First-principles data

Within DFT-r2SCAN, PtMgSr (Pnma) is found to have a rms displacement at 298 K (Pt, a) of 0.095 Å, a rms displacement at 298 K (Pt, b) of 0.095 Å and a rms displacement at 298 K (Pt, c) of 0.112 Å.
WBaO4 (I41/amd) was studied in DFT-r2SCAN, where its rms displacement at 298 K (Ba, c) equals 0.086 Å, its rms displacement at 298 K (Ba, perpendicular to c) equals 0.129 Å, its rms displacement at 298 K (W, c) equals 0.084 Å, its rms displacement at 298 K (W, perpendicular to c) equals 0.126 Å, its rms displacement at 298 K (O, c) equals 0.124 Å and its rms displacement at 298 K (O, perpendicular to c) equals 0.164 Å.